According to optB88-vdW, ordered In₀.₂Al₀.₈As₀.₄Sb₀.₆ (Cm, No. 8) (uniaxially strained by -2% along [010]) has a calculated VBM–CBM gap of 0.84 eV.
According to r2SCAN + SOC, positive charge carriers (holes) in ZrP₂Se₆ (R3, No. 146) has a S at carrier concentration 1e+18 cm⁻³ and T = 900 K of 760 μV K⁻¹, a S at carrier concentration 1e+19 cm⁻³ and T = 900 K of 562 μV K⁻¹, a S at carrier concentration 1e+20 cm⁻³ and T = 900 K of 364 μV K⁻¹ and a S at carrier concentration 1e+21 cm⁻³ and T = 900 K of 166 μV K⁻¹.
According to DD-RSH-CAM, Sn on Te's site in SnTe3O8 (Ia-3) (remark: further charges may be stable) has a (-/0) defect level above the top of the valence band of 3.19 eV, a (-/0) defect level below the bottom of the conduction band of 2.62 eV, a (2-/-) defect level above the top of the valence band of 3.60 eV and a (2-/-) defect level below the bottom of the conduction band of 2.21 eV.
According to PBEsol+DMFT at 600 K with a fixed double counting, Nb4Fe4BeAl15 (P-4m2) (double counting: fixed, bands: pbesol, kelvin: 600) has a magnetic-ion PDOS normalized to the total DOS at the poorer DMFT gap edge (0 when the gap is absent or determined by a wide band) of 0.00 %.
At the r2SCAN + SOC level, V₂NiPd₆ (Fmmm, No. 69) shows a m_orb(V) for M ∥ b of 0.013 μB, a m_orb(Ni) for M ∥ b of 0.036 μB and an orbital moment μL of Ni for spins parallel to the c axis of 0.037 μB.
According to r2SCAN with HSE06 band edges, Asᵢ in PbAs₂O₆ (P3̄1m, No. 162) has an E_ZPL (hole capture, initial charge 0) of 2.28 eV, a relaxation energy for hole capture in charge state 0 of 1.40 eV, a mean phonon energy ħω for hole capture at q = 0 of 37 meV, a classical barrier for nonradiative hole capture in charge state 0 of 0.14 eV, an emission maximum assuming radiative hole capture by a center of charge 0 of 0.88 eV and an emission linewidth at 300 K for hole capture by the 0 charge state of 0.68 eV.
At the PBEsol + SOC level, CuAuSn (I4/mmm) shows a superconducting gap parameter Δ of 0.049 meV, a London length λL of 34 nm, a superconducting coherence length of 3000 nm, a renormalized Sommerfeld coefficient γ0(1 + λep) of 3.2 mJ/(K² mol of formula units), a density of states at the Fermi level for both spins of 0.31 per eV per atom and a plasma energy ħω_p of 7.0 eV.
At the r2SCAN+SOC level, the (10-10) surface of Y2ZrRh3 (P-3m1) (16.3 Å film) shows a density of states within about 0.2 eV of the Fermi energy of 0.498 states/eV per atom.